Rb5NaC2O6F2 (space group Pm, #6) by HSE06 hybrid DFT → unit-cell volume 302.9 Å³, number of atoms in the cell 16
Ta2V4C3N3 (space group P3m1, #156) by r2SCAN+SOC → unit-cell volume 113.7 Å³, number of atoms in the cell 12, volume per atom 9.471 Å³
CsNO2 (space group Cmcm, #63) by r2SCAN+rVV10 → unit-cell volume 319.4 Å³, number of atoms in the cell 16, volume per atom 19.96 Å³
indium vanadium oxide InVO4 (space group F-43m, #216) by PBEsol+U → unit-cell volume 645.5 Å³, number of formula units Z 4